CaAu2F12 (space group P-4m2, tetragonal) / HSE / computed Eg^dir: 3.79 eV / computed band gap in the presence of spin-orbit coupling: 3.70 eV / computed min. direct gap (incl. SOC): 3.80 eV
Ca2ZnPN (space group P2_1/m, monoclinic) / r²SCAN / elastic modulus c44: 38.3 GPa / elastic modulus c55: 36.3 GPa / elastic modulus c66: 51.3 GPa / elastic modulus c15: 6.8 GPa / elastic modulus c25: 4.9 GPa / elastic modulus c35: 8.6 GPa